{"compound": "Cd4SSeTe2", "space_group": "Cm", "method": "SevenNet-0 (machine-learned potential)", "unit cell volume [Å³]": 513.5, "number of formula units Z": 2}
{"compound": "Mn2Fe2NiPd2", "space_group": "I4mm", "method": "DFT-PBEsol", "unit cell volume (14 atoms) [Å³]": 169.8}
{"compound": "LuPdAl", "space_group": "Pnma", "method": "DFT-HSE06", "unit cell volume (12 atoms) [Å³]": 229.1, "volume per atom [Å³]": 19.09}
{"compound": "Ca4LaO(BO3)3", "space_group": "Cm", "method": "DFT-r2SCAN", "volume of the conventional unit cell [Å³]": 465.1, "number of formula units Z": 2, "volume per atom [Å³]": 12.92}
{"compound": "AuInSe2", "space_group": "Fmm2", "method": "DFT-PBEsol", "conventional cell volume (32 atoms) [Å³]": 888.1}
{"compound": "ErAgW2O8", "space_group": "C2/m", "method": "DFT-r2SCAN", "unit-cell volume (48 atoms) [Å³]": 599.0, "volume per atom [Å³]": 12.48}
{"compound": "WTeO6", "space_group": "R-3", "method": "DFT-PBE", "cell volume V (hexagonal axes) [Å³]": 306.8, "number of formula units Z": 3, "volume per atom [Å³]": 12.78}
{"compound": "YMgAg", "space_group": "P-62m", "method": "DFT-r2SCAN", "volume of the conventional unit cell (Z = 3) [Å³]": 211.3, "volume per atom [Å³]": 23.48}
{"compound": "ZnSnO2", "space_group": "Imma", "method": "r2SCAN+D3(BJ)-ATM", "cell volume V [Å³]": 267.0, "number of formula units Z": 4}
{"compound": "In3SeS3", "space_group": "I-43m", "method": "DFT-r2SCAN", "volume of the conventional unit cell (56 atoms) [Å³]": 1304, "volume per atom [Å³]": 23.28}
{"compound": "Ba2ZnSeO6", "space_group": "Fm-3m", "method": "MACE-MPA-0 (machine-learned potential)", "unit cell volume [Å³]": 533.8, "number of atoms in the cell": 40}
{"compound": "Cs4Zr5O12", "space_group": "P-3m1", "method": "r2SCAN+rVV10", "unit-cell volume (42 atoms) [Å³]": 682.9, "volume per atom [Å³]": 16.26}
{"compound": "Sn4PbSeTe4", "space_group": "R3m", "method": "DFT-r2SCAN", "unit cell volume (hexagonal axes) [Å³]": 966.3, "number of atoms in the cell": 30}
{"compound": "RhCuAl", "space_group": "Fmmm", "method": "DFT-PBEsol", "unit cell volume (24 atoms) [Å³]": 373.3}
{"compound": "BaAl2S4", "space_group": "I422", "method": "r2SCAN+rVV10", "unit cell volume [Å³]": 353.1, "number of atoms in the cell": 14, "volume per atom [Å³]": 25.22}
{"compound": "Pb3HgSe4", "space_group": "P4/mmm", "method": "DFT-r2SCAN", "unit cell volume [Å³]": 225.1, "number of formula units Z": 1, "volume per atom [Å³]": 28.13}
{"compound": "CuAl3P2Se2", "space_group": "Pmc21", "method": "DFT-HSE06", "volume of the conventional unit cell [Å³]": 339.4, "number of formula units Z": 2}
{"compound": "LaAl3Si2", "space_group": "P6/mmm", "method": "DFT-r2SCAN", "conventional cell volume [Å³]": 113.0, "number of formula units Z": 1}
{"compound": "Ir3O5", "space_group": "P21/c", "method": "DFT-r2SCAN", "unit cell volume [Å³]": 699.5, "number of atoms in the cell": 64}
{"compound": "Cs2I5Br", "space_group": "Cm", "method": "r2SCAN+rVV10", "unit cell volume (16 atoms) [Å³]": 733.4}
{"compound": "NaGdZn6Ni12O32", "space_group": "Cm", "method": "r2SCAN+U", "unit cell volume (Z = 2) [Å³]": 1038}
{"compound": "Ga3Se3S", "space_group": "R-3m", "method": "SevenNet-0 (machine-learned potential)", "unit-cell volume (hexagonal axes, Z = 6) [Å³]": 944.7, "volume per atom [Å³]": 22.49}
{"compound": "Co3Mn", "space_group": "Pm-3m", "method": "DFT-PBEsol", "volume of the conventional unit cell [Å³]": 40.56, "number of atoms in the cell": 4, "volume per atom [Å³]": 10.14}
{"compound": "Ga6Se7", "space_group": "P21/m", "method": "DFT (LDA)", "unit cell volume [Å³]": 539.1, "number of formula units Z": 2}